Simulation summary

HfTiRh6In4 intermetallic in Amm2, #38 by TM → density of states within about 0.4 eV of the Fermi level 0.490 states/eV per atom
ScMnRh2 intermetallic in P4/mmm, #123 by HSE06 → density of states within about 0.4 eV of the Fermi level 0.291 states/eV per atom, spin polarisation near the Fermi level -19.13 %, largest spin moment on one atom 4.321 μB